Simulation summary

formula; symmetry; functional; remark; result
Hg3Te2Br2; I213, #199; r²SCAN; -; net moment 0.00 μB per formula unit
Tl2SnCl6; Fm-3m; r2SCAN+rVV10; -; magnetic moment 0.00 μB per formula unit
BaZn5; Cmcm, #63; r²SCAN; -; net moment per formula unit 0.00 μB
Li2CaMoF8; I-4, #82; r2SCAN+U; -; net moment 2.00 μB per formula unit
ThMn6Pt21; R-3, #148; r²SCAN; -; total magnetic moment 28.53 μB per formula unit
Ti6Mo2Fe11; P-6m2, #187; r²SCAN; -; net magnetic moment 18.11 μB per formula unit
AgF4; I4/mmm, #139; PBE; -; magnetic moment per formula unit 0.32 μB
KZnAs; P63/mmc, #194; r2SCAN+rVV10; -; magnetic moment per formula unit 0.00 μB
GaTeI; P3m1, #156; HSE06+D3; -; total magnetic moment 0.00 μB/formula unit
Si5H4; Imm2; r²SCAN; -; net moment 0.00 μB per formula unit
ZrFePd2; I4/mmm, #139; r2SCAN-L; another spin order may be lower; total magnetic moment per formula unit 2.46 μB
VF2 (vanadium difluoride); P42/mnm, #136; mBJ; other calculations of this phase find no net moment; total spin moment 3.0 μB/formula unit